1. Al4 Ba2 Sn1 Zn3 (space group P-4m2, No. 115): r2SCAN shear modulus μ 31.3 GPa, Young's modulus (Y) 78.3 GPa, Poisson ratio 0.25, volumetric mass density 4.97 g/cc, B 52.2 GPa, universal anisotropy factor AU 0.21